Computed values

Task: estimate the DFT-PBEsol result for hexagonal lanthanum oxysulphide.
Answer: mean frequency-normalised phonon broadening at 300 K from Boltzmann transport with the PBEsol functional 1.7 %, lattice thermal conductivity along the least conductive direction at 300 K (BTE, PBEsol) 8.74 W/m-K, lattice thermal conductivity anisotropy κ_max/κ_min at 300 K (PBEsol, BTE) 1.39, maximum directional κ_lat at T = 300 K from the phonon BTE with PBEsol force constants 12.17 W/m-K, Λ50 (PBEsol phonon BTE, 300 K) 73.7 nm and orientation-averaged κph at 300 K with all elements monoisotopic, from PBEsol Boltzmann transport 11.04 W/m-K